Computed values

r2SCAN+rVV10 predicts that NiAs-type NiTe has a net magnetic moment μ of 0.0 Bohr magnetons per atom.
r2SCAN+rVV10 predicts that NaGdSe2 (R-3m) has a net magnetic moment μ of 0.0 Bohr magnetons per atom.
HSE06 predicts that orthorhombic Ca2VO3 (Immm, no. 71) (uniaxial strain ∥ [010]: -1.6%) has a net magnetic moment μ of 0.0 Bohr magnetons per atom.
r2SCAN predicts that tetragonal Ti4NbGa3 (I4/mcm, no. 140) has a net magnetic moment μ of 0.3 Bohr magnetons per atom.
MS2 gives filled skutterudite LaFe4Sb12 a net magnetic moment μ of 0.1 Bohr magnetons per atom.
LDA predicts that MnGa4 (Im-3m) (+2% biaxial strain in the (111) plane) has a net magnetic moment μ of 0.0 Bohr magnetons per atom.
r2SCAN predicts that tetragonal TaFeNi14 (P4/mmm, no. 123) has a net magnetic moment μ of 0.7 Bohr magnetons per atom.
r2SCAN+U predicts that SrCeO2I (Cmcm) has a net magnetic moment μ of 0.2 Bohr magnetons per atom.
r2SCAN gives alpha-ZrPt a net magnetic moment μ of 0.0 Bohr magnetons per atom.
HSE06+D3(BJ) predicts that monoclinic VPtSe3Te (Cm, no. 8) ((100) plane strained biaxially by +1%) has a net magnetic moment μ of 0.2 Bohr magnetons per atom.
r2SCAN+U+rVV10 predicts that RbAg2MoBr8 (P-1) has a net magnetic moment μ of 0.2 Bohr magnetons per atom.
HSE06 gives triclinic MnCoPd2Ni8 (P-1, no. 2) ((001) plane strained biaxially by +2.4%) a net magnetic moment μ of 1.2 Bohr magnetons per atom.
r2SCAN predicts that orthorhombic Ag2AuPSe4 (Pmn21, no. 31) has a net magnetic moment μ of 0.0 Bohr magnetons per atom.
r2SCAN predicts that tetragonal ScMgCo (I4mm, no. 107) has a net magnetic moment μ of 0.1 Bohr magnetons per atom.
r2SCAN+rVV10 predicts that rhombohedral InSbTe3 (R3m, no. 160) has a net magnetic moment μ of 0.0 Bohr magnetons per atom.
r2SCAN+U gives cubic SrCaFeNbO6 (F-43m, no. 216) a net magnetic moment μ of 0.0 Bohr magnetons per atom.
r2SCAN gives tetragonal Fe2Rh9Pd (P4/mmm, no. 123) a net magnetic moment μ of 0.0 Bohr magnetons per atom.
r2SCAN+rVV10 gives rhombohedral RbTcCl6 (R-3m, no. 166) a net magnetic moment μ of 0.2 Bohr magnetons per atom.
r2SCAN gives tetragonal NiPt2Fe (P4/mmm, no. 123) a net magnetic moment μ of 1.3 Bohr magnetons per atom.
r2SCAN gives orthorhombic Sc3CO2 (Immm, no. 71) a net magnetic moment μ of 0.0 Bohr magnetons per atom.
r2SCAN gives tetragonal Rb2TlNpF8 (I-4m2, no. 119) a net magnetic moment μ of 0.2 Bohr magnetons per atom.
r2SCAN gives Ni2Rh (C2/c) a net magnetic moment μ of 0.9 Bohr magnetons per atom.
r2SCAN+rVV10 predicts that CdZnTe2 (R3m) has a net magnetic moment μ of 0.0 Bohr magnetons per atom.
r2SCAN predicts that trigonal ZnIrF6 (P-31c, no. 163) has a net magnetic moment μ of 0.0 Bohr magnetons per atom.